Simulation summary

Within r2SCAN, B2 PrCd is found to have a Fermi-level DOS projected onto Pr 5d orbitals (per eV per Pr atom) of 1.32 and a Fermi-level DOS projected onto Cd 4d orbitals (per eV per Cd atom) of 0.012.

F interstitial at the C54-TiSi2(311)/Si(111) interface (1.3×10¹⁴/cm²) was studied in HSE06 (remark: another sort of site lies lower; the contact is strongly strained; an idealized interface; the same calculation in r2SCAN failed its lab check), where its energy of segregation from the silicon interior to the interface equals -1.38 eV, its segregation energy E_seg referenced to C54-TiSi2 bulk (negative = favors interface) equals -2.26 eV and its dopant partitioning energy, C54-TiSi2 relative to Si equals 0.89 eV.